Computed values

* AsS2 (P-3m1, No. 164): rev-vdW-DF2 bulk modulus 42 GPa
* SiP2O7 (silicon diphosphate) (P6_3/m, No. 176): r2SCAN bulk modulus 95 GPa
* La12GeSi6 (Im-3, No. 204): r2SCAN bulk modulus 40 GPa
* LaPt3Sn (I4mm): r2SCAN bulk modulus 131 GPa
* SrSn2Te3 (P-3m1, No. 164): PET-OMAD-S (machine-learned potential) bulk modulus 39 GPa
* RhGa2Al (Cmcm, No. 63): r2SCAN bulk modulus 119 GPa
* Cu2MnGeTe2S2 (C2): r2SCAN bulk modulus 62 GPa
* MnNi5Sn2N2 (I4/mmm): PBEsol bulk modulus 193 GPa
* ScZr5N4 (C2/m, No. 12): r2SCAN bulk modulus 180 GPa
* Y2Rh3Cu (R-3m, No. 166): PBEsol bulk modulus 155 GPa
* Y2Ni3RhSi4 (P-4m2): r2SCAN bulk modulus 156 GPa
* Hf3PdPt2ZnIn2 (Amm2, No. 38): r2SCAN bulk modulus 153 GPa